N₂SrZr(101̄4) surface (space group R3̄m) by r2SCAN -> surface IP 2.98 eV
Cd₄MgTe₅(1110) surface (space group I4̄m2), outermost layer Cd4MgTe5, subsurface Cd4MgTe5, from the bulk band edges by r2SCAN+rVV10 -> surface IP 5.63 eV
AgHgPS₄(101̄) surface (space group Pc), outermost layer half a plane of S, subsurface S and AgHgP, from the bulk band edges by HSE06 -> surface IP 7.17 eV
HgSe₂Te(100) surface (space group C2/m) by r2SCAN+rVV10 -> surface IP 5.28 eV
delta-strontium metasilicate(001) surface by r2SCAN -> surface IP 6.00 eV
BiMoO₆Sc(101̄2) surface (space group P3̄1c), outermost layer 2 O, subsurface O, from the bulk band edges by HSE06 -> surface IP 6.75 eV
BaF₇Nb(101̄) surface (space group P2₁/m), outermost layer F, subsurface 2 F, from the bulk band edges by HSE06 -> surface IP 10.86 eV
KMnAs (space group P4/nmm), (001) surface, ending in K over As, from the bulk band edges by r2SCAN+rVV10 (remark: The ionisation energy lies outside the usual range, so it may be wrong) -> surface IP 1.63 eV
BaIn₂P₂(0001) surface (space group P6₃/mmc), outermost layer half a plane of Ba, subsurface P, from the bulk band edges by HSE06 (remark: The ionisation energy lies outside the usual range, so it may be wrong) -> surface IP 1.05 eV
CsH₆KSi(110) surface (space group F4̄3m), 5.7 Å film by MS-B86bl -> surface IP 4.16 eV
C6H8CdN10O4 (space group C2/c), (11-1) surface, ending in H (out of NH) over H (out of CH), N (out of ON), Cd, O (out of ON), C (out of CH), CO, N (out of NH) and NH2, from the bulk band edges by r2SCAN+rVV10 -> surface IP 6.61 eV
TlSbTe2 (space group R-3m), (10-14) surface, ending in Te over TlSb, from the bulk band edges by r2SCAN+rVV10 -> surface IP 4.38 eV
double perovskite Ca₂FeO₆Os(010) surface, 11.0 Å film by HISS (remark: doubtful: the run may have ended in a false, metastable or unconverged electronic or spin state) -> surface IP 6.53 eV
BaCuLaS₃(101) surface (space group Pnma) by r2SCAN -> surface IP 4.28 eV
Br₂Li₅N(010) surface (space group Immm), 12.0 Å film by r2SCAN -> surface IP 3.21 eV
Al₂In₃P₅(010) surface (space group C2/m), 3.7 Å film by r2SCAN -> surface IP 4.95 eV
As₄Cd₂Sn(100) surface (space group Pnma), outermost layer As, subsurface Cd₂SnAs, from the bulk band edges by r2SCAN+rVV10 -> surface IP 4.92 eV
O₈Ru₃Sr₂(100) surface (space group C2/m) by r2SCAN -> surface IP 1.72 eV
Ag₂CdSiTe₄(112) surface (space group I4̄2m), outermost layer 2 Te, subsurface Te, from the bulk band edges by r2SCAN+rVV10 -> surface IP 5.33 eV
CuSbSe₃Sn(010) surface (space group P2₁/m), 10.0 Å film by PBEsol -> surface IP 4.82 eV
La₂O₉SiTi₂(112̄) surface (space group C2/m), outermost layer O, subsurface O and 2 O, from the bulk band edges by r2SCAN -> surface IP 6.76 eV
rutile-type PdF2 (space group P42/mnm), (100) surface, ending in F over Pd, from the bulk band edges by HSE06 -> surface IP 8.20 eV
RbGeO6I (space group P312), (11-20) surface, 7.6 Å film by r2SCAN -> surface IP 6.71 eV
CrF₄Mn(010) surface (space group P2₁/c), outermost layer F, subsurface F and MnCr, from the bulk band edges by HSE06 -> surface IP 5.97 eV
huntite-type terbium iron borate(112̄3) surface, outermost layer O, subsurface 3 O, from the bulk band edges by HSE06 (remark: 4f levels left out) -> surface IP 7.96 eV
pseudobrookite-type Ga₂O₅Ti(011) surface by r2SCAN -> surface IP 7.09 eV
barium orthoborate(0001) surface (space group R3̄c), outermost layer BO₃, subsurface 3 Ba, from the bulk band edges by HSE06 -> surface IP 5.17 eV
AlF₇Mg₂(011̄) surface (space group P1̄) by r2SCAN -> surface IP 8.99 eV
As₂K₃S₈Sm(110) surface (space group C2/c), outermost layer half a plane of K, subsurface As, from the bulk band edges by r2SCAN+rVV10 (remark: 4f levels left out) -> surface IP 5.79 eV
Ba₂Sb₂Sr(010) surface (space group P2₁/c), outermost layer Ba, subsurface Ba and Sr, from the bulk band edges by HSE06 -> surface IP 2.93 eV
ErFS(001) surface (space group P4/nmm), outermost layer S, subsurface Er, from the bulk band edges by HSE06 (remark: 4f levels left out) -> surface IP 7.26 eV
FI₂La, sheet, two layers, turned 180°, I over La by r2SCAN+D3(BJ) -> IP 6.76 eV